DFT results

We ran PET-OMat-S (machine-learned potential) on monoclinic ordered Hf0.5Ti2.5C (Pm) and found that its conventional cell volume is 121.6 Å³ and its number of atoms in the cell is 8.

When CaSn3PbS5 (Imm2) is calculated with PET-MAD-S 1.6 (machine-learned potential), the conventional cell volume is 500.0 Å³ and the number of formula units Z is 2.